{"compound": "GdNa3Br6", "space_group": "P21/c", "method": "r²SCAN+rVV10 and HSE06", "electronic permittivity": 3.06, "refractive index": 1.75, "birefringence": 0.012, "reflectance below the gap": 0.074, "electronic polarisability [Å³ per formula unit]": 28.1, "highest polar longitudinal frequency [cm-1]": 224}
{"compound": "BTe", "space_group": "R-3m", "method": "r²SCAN and r²SCAN+rVV10", "electronic permittivity": 8.83, "ionic permittivity": 0.11, "refractive index": 2.97, "birefringence": 0.865, "reflectance below the gap": 0.246, "electronic polarisability [Å³ per formula unit]": 7.16}